PET-OMAD-S (machine-learned potential) run on Ag3Cu (P-6m2) finished: lowest zone-centre optic mode frequency (negative when imaginary) = 51.75 cm-1
r2SCAN meta-GGA run on Al6La2Zn3 (P-62m) finished: number of 3p electrons per aluminum atom in filled states = 2.4, DOS-weighted average of E − EF over occupied Al 3p states = -2.99 eV
r2SCAN+rVV10 run on melt-quenched amorphous Sb–Te–Se (30 at.% Sb, 24 at.% Te and 46 at.% Se) (remark: a learned potential made the glass; this method failed its lab check; its conductivities tend to be low) finished: 600 K thermal conductivity by the Allen-Feldman (AF) method = 0.164 W m-1 K-1
r2SCAN meta-GGA run on Al7Ni5Sc (Imm2) finished: number of 3d electrons per scandium atom in filled states = 2.0, DOS-weighted average of E − EF over occupied Sc 3d states = -2.09 eV, number of 3d electrons per nickel atom in filled states = 8.9, DOS-weighted average of E − EF over occupied Ni 3d states = -2.26 eV, number of 3p electrons per aluminum atom in filled states = 2.4, DOS-weighted average of E − EF over occupied Al 3p states = -3.96 eV
r2SCAN+rVV10 run on C10H12F6O6 (P21) finished: nearest-neighbour bond length d(H–O) = 0.97 Å, nearest-neighbour bond length d(C–H) = 1.09 Å, nearest-neighbour bond length d(C–O) = 1.21 Å, nearest-neighbour bond length d(C–F) = 1.34 Å
r2SCAN+rVV10 run on BiCe2Rb3Se6 (C2/m) finished: shear modulus = 21.2 GPa, Young's modulus (Y) = 53.4 GPa, Poisson coefficient = 0.26, density = 5.19 g/cm^3, bulk modulus (K) = 37.3 GPa, universal elastic anisotropy index = 0.99
r2SCAN meta-GGA run on ScZr5O9Se2F (Pmm2) finished: density = 5.70 g/cm^3, decomposition energy ΔEd (compound minus competing phases) = 69 meV per atom, atomization energy per atom = 6.92 eV atom⁻¹
HSE06 hybrid DFT run on Co2P4RuW (P-6m2) finished: computed band-gap energy = 0.0 eV
HSE06 hybrid DFT run on Ba2AlTaO6 (barium aluminum tantalate) (Fm-3m) finished: computed min. direct gap = 5.19 eV
r2SCAN meta-GGA run on GaAl3N4 (R3m) finished: net magnetic moment μ = 0.0 μ_B/atom
r2SCAN meta-GGA run on VAlGe (Fdd2) finished: maximum ρλ over the transport axes = 34.2 ×10⁻¹⁶ Ω m²
r2SCAN meta-GGA run on CaPtTe (F-43m) finished: density = 8.25 g/cm^3, atomization energy per atom = 4.44 eV atom⁻¹, density of states at the Fermi level = 0.015 per eV per atom
r2SCAN meta-GGA run on Au5Pt (Cmmm), -3.6% (100) biaxial strain finished: lowest zone-centre optic mode frequency (negative when imaginary) = 63.02 cm-1
DFT (PBEsol) run on NiSe (nickel selenide) (P63/m) finished: enthalpy of formation = -0.3 eV atom⁻¹; vs experimental value: NiSe (phase not stated): formation enthalpy = -14.1 kcal/mol, or -0.306 eV/atom (298 K)
r2SCAN with HSE06 band edges run on pyrochlore La2Hf2O7 (Fd-3m), N on O's site, site 8a at 0.12 0.12 0.12 finished: zero-phonon line for electron capture in charge state 0 = 4.42 eV, reorganization energy for electron capture by the q = 0 defect = 0.88 eV, average phonon energy ⟨ħω⟩ for electron trapping at a defect of charge 0 = 55 meV, lower limit on the Huang–Rhys factor for electron capture by a center of charge 0 = 16.1, classical NMP barrier (e⁻ capture, initial charge state 0) = 3.55 eV, luminescence band maximum for radiative capture of an electron by the defect with charge 0 = 3.54 eV
r2SCAN meta-GGA run on S4Ta3 (P63/m) finished: dω/dP of the highest-frequency phonon = 3.7 cm-1/GPa, −∂ln ν/∂ln V for the topmost phonon mode = 0.90, γ_min for phonon modes with ω ≥ 50 cm-1 = 0.3, bulk modulus = 95 GPa
DFT (PBEsol) run on Co3Ni3Ru (R3m), +2.25% (0001) biaxial strain finished: near-Fermi-level density of states (DOS, window half-width ≈ 0.2 eV) = 1.412 states/eV per atom, spin polarization near the Fermi level = -53.88 %, largest on-site spin moment = 1.743 Bohr magnetons, strain energy = 17.39 meV per atom, average in-plane stress (tensile positive) = 10.58 GPa
r2SCAN meta-GGA run on BiMoO8Sc2 (Cmmm) finished: bismuth 6s density of states at the Fermi energy per eV per bismuth atom = 0.30, bismuth 6p density of states at the Fermi energy per eV per bismuth atom = 0.022, scandium 3d density of states at the Fermi energy per eV per scandium atom = 0.034, molybdenum 4d density of states at the Fermi energy per eV per molybdenum atom = 0.36, oxygen 2p density of states at the Fermi energy per eV per oxygen atom = 0.10
r2SCAN+rVV10 run on Cs2ZnTe2 (Ibam) finished: distance to the convex hull = 0.0 meV per atom, atomization energy per atom = 2.73 eV atom⁻¹, density = 4.65 g/cm^3, DFT+SOC formation energy = -1.075 eV atom⁻¹
r2SCAN meta-GGA run on Sc4MnRh5 (P4/mmm) finished: Drude plasma energy ħΩ_p = 3.91 eV, root-mean-square Fermi velocity = 6.39 ×10⁵ m/s, ρ0λ product = 22.3 ×10⁻¹⁶ Ω m², smallest principal plasma frequency = 3.87 eV, ħω_p (max) = 3.98 eV, electrical resistivity times electron mean free path (ρ·λ) for transport along the best axis = 22.2 ×10⁻¹⁶ Ω m²
r2SCAN meta-GGA run on HfMgY2 (P4/mmm) finished: DOS(EF) = 0.51 per eV per atom
DFT (PBEsol) run on GeInSb (R-3m) finished: compression modulus = 45 GPa
HSE06 hybrid DFT run on Cu2CdSi0.625Ge0.375S4 (Pmn21), random alloy finished: computed fundamental gap including spin–orbit effects = 2.04 eV, computed bandgap bowing coefficient b = 0.18 eV
r2SCAN meta-GGA run on GaO6Sc3 (Cmc21) (remark: signs depend on the cell's orientation) finished: second-order NLO tensor element d33 = -2.88 pm/V, second-order NLO tensor element d31 = 1.65 pm/V, second-order NLO tensor element d32 = 1.20 pm/V